MoNi14Al (space group P4/mmm, #123) by DFT-r2SCAN → energy above hull 31 meV/atom, cohesive energy 4.74 eV/atom, density 9.00 g/cm³
Cu2S (space group P43212) by r2SCAN shifted to the HSE06 gap → refractive index at 589 nm (across c) 3.82, refractive index at 589 nm (along c) 3.81
Sr3PdAl3Si2 (space group P-62m, #189) by DFT-r2SCAN → unscreened plasma energy of free electrons 2.86 eV, least unscreened plasma energy over polarisations 1.81 eV, lowest plasmon 13.00 eV, sunlight absorbed by an opaque piece 48 %, daylight through a 10 nm film 21 %, width of hyperbolic range 0.06 eV
ordered Mn3Si0.5Ge0.5C (space group I-42m, #121), +1% isotropic strain within the (001) plane by r2SCAN+rVV10 → volume 12 Å³/atom
RbZn(HSeO3)2Cl (space group P2/c, #13), N_O defect, 4g site at (0.25, 0.45, 0.12) by r2SCAN with HSE06 band edges → zero phonon line (electron capture at charge 0) 4.27 eV, relaxation energy (electron capture at charge 0) 1.25 eV, mean phonon energy (electron capture at charge 0) 102 meV, classical barrier to nonradiative capture (electron capture at charge 0) 1.83 eV, emission peak if radiative (electron capture at charge 0) 3.02 eV, emission width at 300 K (electron capture at charge 0) 0.86 eV
ordered In0.5Ga0.5As (space group Pmm2, #25) by DFT-HSE06 (remark: doubtful) → mean Fermi velocity 14.43 10⁵ m/s
ZnGaAlTiN4 (space group Pc, #7) by DFT-r2SCAN → electronic permittivity by r2SCAN 5.92
glassy Si23.3Ca7.6Al3.8Na3.4O61.8 by DFT-r2SCAN (remark: a learned potential made the glass) → static dielectric constant 6.955
K3Tl3CoO8 (space group R-3m, #166) by DFT-HSE06 → calculated band gap 1.8 eV
ordered Ba0.5Sr0.5Zn (space group P4/mmm, #123) by DFT-r2SCAN → electrons per atom (filled shells, Ba 5p) 6.0, band centre from the Fermi level (filled shells, Ba 5p) -13.96 eV, electrons per atom (filled shells, Zn 3d) 10, band centre from the Fermi level (filled shells, Zn 3d) -7.20 eV
ordered ZnSe0.75S0.25 (space group P-43m, #215), Al_Zn defect by DFT-HSE06 → transition level above valence band (+1/0) 2.56 eV, transition level below conduction band (+1/0) 0.02 eV
La2TmInO6 (space group P21/c, #14) by DFT-r2SCAN → distance to the next valence band 0.00 eV
ordered In0.125Ga0.875As (space group F-43m, #216) by DFT-r2SCAN → volume 23 Å³/atom
glassy LaAlO3, P_O defect, avg. over sites by DFT-HSE06 (remark: this method missed its lab check; a learned potential made the glass) → vertical level above valence band (charge 0 to +1) 0.72 eV, vertical level below conduction band (charge 0 to +1) 4.54 eV, vertical level above valence band (charge 0 to -1) 3.71 eV, vertical level below conduction band (charge 0 to -1) 1.56 eV, vertical level above valence band (charge -1 to 0) 1.51 eV, vertical level below conduction band (charge -1 to 0) 3.76 eV
Y2BiO2 (space group I4/mmm, #139) by DFT-r2SCAN → surface energy of the lowest termination of the easiest face 0.85 J/m², work function of the lowest termination of the easiest face 3.41 eV
PaSc3Ru3 (space group R3m) by DFT-r2SCAN → formation energy -0.6 eV/atom